DFT results

Task: estimate the r²SCAN result for SnNi2Sr (space group Pmma, #51).
Answer: volume-normalized absorption cross section of a small nanosphere in water (400–700 nm) 27 μm²/μm³ and volume-normalized absorption cross section of a small nanosphere in water (700–1350 nm) 6.7 μm²/μm³

Q: What does GGA-PBEsol give for a CoMn3(0001) slab (space group P6_3/mmc, #194) (7.8 Å film)?
A: The work function φ is 5.1 eV.

Task: estimate the GFN1-xTB (tight binding) result for SnSi2 (space group Imma, #74).
Answer: volume 25 Å³/atom

Q: What does HSE give for Ti2SiGeO8 (space group I-4m2, #119) (on the lattice of Zr2SiGeO8)?
A: The calculated smallest direct gap is 3.806 eV, the orientationally averaged effective hole mass (harmonic average) is 2.559 m_e and the median optical transition energy is 6.971 eV.

Task: estimate the r2SCAN+rVV10 result for a Sr3SbP(010) slab (space group Pnma, #62) (outermost layer a half-occupied layer of SrSb, subsurface Sr).
Answer: surface energy σ 1.0 J/m2

Q: What does r²SCAN give for Ga3ScN4 (space group Cm, #8)?
A: The enthalpy of formation is -0.9 eV/atom.

Task: estimate the MS1 result for ZnFe2Si (space group P4/mmm, #123).
Answer: net spin moment 0.3 Bohr magnetons per atom

Q: What does r²SCAN give for Rh3CoY4 (space group P4/mmm, #123)?
A: The unscreened plasma frequency is 3.36 eV, the vF,rms is 5.03 ×10⁵ m/s, the ρ0 × λ is 24.6 ×10⁻¹⁶ Ω m², the plasma frequency along the direction where it is lowest is 3.08 eV, the maximum plasma frequency is 3.85 eV and the resistivity × MFP along the best axis is 22.2 ×10⁻¹⁶ Ω m².

Q: What does r²SCAN give for ZnAg8 (space group I4/mmm, #139)?
A: The EFG Vzz (Zn) is -0.03 ×10²¹ V/m².

Task: estimate the GGA-PBEsol result for AlCo3Nb2 (space group Cmmm, #65).
Answer: density of electronic states g(E) within roughly 0.2 eV on either side of the Fermi level 1.024 states/eV per atom

Q: What does r2SCAN+rVV10 with HSE06 band edges give for Se on the Te site in CuYCaTeSe2 (space group Cmcm, #63) (in the growth that favours it most)?
A: The formation energy in the 0 charge state with the Fermi level at the valence band maximum is 0.12 eV.

Task: estimate the r2SCAN + spin-orbit coupling result for ZrScCuSe4 (space group Imma, #74) (remark: The undoped crystal's own electrons and holes change the coefficient by 10 μV/K or more up to 10¹⁹ per cm³ at 300 K, up to 10²⁰ at 600 K and up to 10²⁰ at 900 K, and the second set's often at heavier doping and lower temperature too. Those values, of which some even have their sign reversed, hang on the overlap, and on giving electrons and holes the same relaxation time. r2SCAN can close a real gap. HSE06 gives these bands a gap of 0.31 eV).
Answer: intrinsic Seebeck coefficient along the c axis at room temperature -12 uV/K, intrinsic Seebeck coefficient along the c axis at 600 K 21 uV/K and intrinsic Seebeck coefficient along the c axis at 900 K 43 uV/K

Q: What does r²SCAN give for Pt2Pd5La5 (space group C2/m, #12)?
A: The calculated band gap with SOC is 0.00 eV.

Task: estimate the r2SCAN+rVV10 result for Sc3ZrSb4 (space group Cmmm).
Answer: N(EF) including spin-orbit coupling 0.31 per eV per atom

Task: estimate the HSE result for LN-type SnZnO3.
Answer: calculated direct gap Eg^dir 3.19 eV
Experimentally, SnZnO3 (R3c) has a band gap of 3.4 eV.

Task: estimate the r²SCAN result for TaScMg2O6 (space group R3, #146).
Answer: occupation n_3d per Sc atom 1.2, normalized first moment of the occupied Sc 3d projected density of states about the VBM -2.34 eV, occupation n_5d per Ta atom 2.3, normalized first moment of the occupied Ta 5d projected density of states about the VBM -3.45 eV, occupation n_2p per O atom 5.1 and normalized first moment of the occupied O 2p projected density of states about the VBM -1.83 eV